Compound & Space group & System & Functional & Remark & Zero phonon line (electron capture at charge +2) [eV] & Relaxation energy (electron capture at charge +2) [eV] & Mean phonon energy (electron capture at charge +2) [meV] & Lower bound on the Huang Rhys factor (electron capture at charge +2) & Classical barrier to nonradiative capture (electron capture at charge +2) [eV] & Emission peak if radiative (electron capture at charge +2) [eV] \\
\hline
PbSb2O6-type CaSb2O6 & P-31m & interstitial Sb & r2SCAN with HSE06 band edges & further charges may be stable & 2.49 & 0.67 & 74 & 9.0 & 1.26 & 1.83 \\